Simulation summary

| formula | symmetry | functional | result |
|---|---|---|---|
| Ca2TeSe | P4/mmm | PET-OMat-S (machine-learned potential) | unit cell volume 119.2 Å³; number of formula units Z 1 |
| Ag2ZrV5Te8 | P-1 | r2SCAN | unit cell volume (32 atoms) 809.0 Å³ |
| BaZn2(BO3)2 | No. 19 | HSE06 | unit cell volume 565.4 Å³; number of atoms in the cell 44 |
| ZrRhPdAu | No. 47 | SOGGA | unit cell volume 63.06 Å³; number of atoms in the cell 4 |